DFT results

Rb2MgMnBr6 (R-3m) by r2SCAN+U+rVV10 shifted to the HSE06 gap -> optical absorption edge at 1 μm⁻¹ (direct transitions only) 5.05 eV, theoretical onset–gap separation (E_onset − E_gap) 0.83 eV, optical absorption edge at 10 μm⁻¹ (direct transitions only) 5.32 eV, direct-transition absorption coefficient α(589 nm) 0.00 per μm, ideal solar conversion efficiency of a 0.5 micron thick PV cell without phonon-assisted absorption 0.0 %
Cs6Al4O8(O2) (Imm2), (301) face by r²SCAN -> surface energy γ 0.5 J/m^2
YPtIn5 (P4/mmm) by r²SCAN -> single-crystal elastic constant C11 132 GPa, single-crystal elastic constant C12 40.2 GPa, single-crystal elastic constant C13 55.4 GPa, single-crystal elastic constant C33 120 GPa, single-crystal elastic constant C44 21.6 GPa, single-crystal elastic constant C66 30.7 GPa
Sc3Zr2 (C2/c) by r²SCAN -> real part of the dielectric constant at a wavelength of 633 nm 1.6, imaginary part of the dielectric function at 633 nm 26
Ca2PbBiO6 (R3) by DFT-LDA (remark: doubtful: it includes the strain energy of another functional's geometry) -> E_f -2.1 eV atom⁻¹
NbPtAu (Cmcm) by r²SCAN (remark: metallic, and in good metals electrons carry most of the heat) -> bulk/shear modulus ratio 2.74, longitudinal sound velocity v_L 4.50 km s⁻¹, transverse elastic wave velocity v_t 2.23 km s⁻¹, average elastic wave velocity v_m 2.50 km s⁻¹, Debye temperature (Θ_D) 293 K, minimum lattice thermal conductivity κ_min 0.77 W/m·K
BiIn2GaS6 (P21/m), antisite Ga on the In sublattice (Ga_In), Wyckoff 2e, x = 0.24, y = 0.25, z = 0.78 by HSE -> acceptor ionization energy (0/-1) 2.70 eV, charge-state transition level (0/-1) under the CBM 0.02 eV
InGe2Te3 (Immm), neutral missing Ge atom (V_Ge), Ge-rich chemical potentials by r2SCAN+rVV10 -> defect formation energy -0.5 eV
Cu3InTiTe4 (P21/m) by r2SCAN+rVV10 -> energy above hull (E_hull) 125 meV atom⁻¹, cohesive energy (E_coh) 3.63 eV atom⁻¹, calculated density 6.10 g/cm3, formation enthalpy with spin-orbit coupling -0.292 eV atom⁻¹
Co2NiAl4(11-20) surface (R3m), 6.8 Å thick film by GGA-PBEsol -> work function φ 4.2 eV
MgCu5Zn2 (Immm) by r²SCAN -> σ_abs/V for a small spherical nanoparticle in water at λ = 400–700 nm 21 μm²/μm³, σ_abs/V for a small spherical nanoparticle in water at λ = 700–1350 nm 2.4 μm²/μm³
Y4Sn2C (I4/mmm) by r²SCAN -> theoretical band gap with SOC 0.00 eV
Ga2AsSb (R-3m) by GGA-PBEsol -> calculated density 6.688 g/cm3, mean NN distance 2.699 Å, unit-cell edge length a 3.800 Å, c-axis lattice parameter 20.02 Å, average distance d_avg from As to the 6 nearest atoms 2.637 Å
MgZn2S3 (Imm2), antisite Zn on the S sublattice (Zn_S), 4d position, fractional coordinates 0, 0.17, 0.26 by DD-RSH-CAM (remark: further charges may be stable) -> charge-state transition level (-1/-2) referenced to the VBM 4.49 eV, charge-state transition level (-1/-2) under the CBM 0.04 eV
Zn3ScAlO6 (R3m) by r²SCAN -> static dielectric constant 11
Ba4AuZn2 (Cmcm) by r²SCAN -> shortest Zn–Zn bond length 2.49 Å, minimum barium–zinc bond distance d_min 3.34 Å, minimum barium–gold bond distance d_min 3.36 Å
TiAuGa (P63/mmc) by r²SCAN -> bulk resistivity times mean free path along the axis where the product is largest 26.4 ×10⁻¹⁶ Ω m²
tetragonal Bi2O2Se (103) on a cubic CuBr (110) substrate by r2SCAN+rVV10 with HSE06 band edges -> valence band offset E_v(Bi2O2Se) − E_v(CuBr) -0.56 eV
CoVO4 (Cmcm) by r2SCAN+U -> √⟨u_a²⟩ of O at 298 K 0.075 Å, rms vibrational amplitude of O in the b direction at 298 K 0.074 Å, root-mean-square displacement of oxygen along the c axis at 298 K 0.073 Å
Co4GeSi (Pna21), double counting: fixed, bands: pbesol, kelvin: 600 by PBEsol+DMFT at 600 K with a fixed double counting, paramagnetic -> paramagnetic DMFT band gap 0.0 eV, DMFT mass enhancement 1.63, Sommerfeld coefficient γ per formula unit from DMFT 27.0 mJ/(mol K²), max. long-lived local moment m_z (DMFT, PM phase) 0.35 Bohr magnetons, largest instantaneous local magnetic moment along one axis from DMFT 1.43 Bohr magnetons
Ba2MgIr4Ge4 (Cmcm) by r²SCAN (remark: metallic, and in good metals electrons carry most of the heat) -> bulk/shear modulus ratio 2.28, longitudinal sound velocity v_L 4.28 km s⁻¹, transverse elastic wave velocity v_t 2.25 km s⁻¹, average elastic wave velocity v_m 2.52 km s⁻¹, Debye temperature (Θ_D) 272 K, minimum lattice thermal conductivity κ_min 0.64 W/m·K
VPd2Au (I4/mmm), double counting: fixed, bands: r2scan, kelvin: 600 by r2SCAN+DMFT at 600 K with a fixed double counting, paramagnetic -> paramagnetic DMFT band gap 0.0 eV, max. long-lived local moment m_z (DMFT, PM phase) 1.63 Bohr magnetons
Zr2Zn3Al(0001) surface (R-3m) by RPBE -> nitrogen adsorption energy calculated with the RPBE functional -1.78 eV
LiPb2InBr6 (R3) by r2SCAN+rVV10 -> E_f -1.1 eV atom⁻¹